Q: What does r2SCAN+rVV10 give for SiTe in Cmc2<sub>1</sub>?
A: The vibrational entropy (50 K) is 12.6 J/(mol K), the vibrational entropy (100 K) is 28.4 J/(mol K), the vibrational entropy (200 K) is 52.0 J/(mol K), the vibrational entropy (298 K) is 68.8 J/(mol K), the vibrational entropy (600 K) is 101.4 J/(mol K) and the vibrational entropy (1000 K) is 126.4 J/(mol K).

Q: What does r2SCAN+U give for La5V2O12 in C2?
A: The vibrational entropy (50 K) is 30 J/(mol K), the vibrational entropy (100 K) is 108 J/(mol K), the vibrational entropy (200 K) is 277 J/(mol K), the vibrational entropy (298 K) is 418 J/(mol K), the vibrational entropy (600 K) is 712 J/(mol K) and the vibrational entropy (1000 K) is 944 J/(mol K).